MS0 run on LaYMo₂O₈ (No. 119) (remark: doubtful: it includes the strain energy of another functional's geometry) finished: energy of mixing from LaMoO4 and YMoO4 in the I41/amd structure = 13.75 meV/atom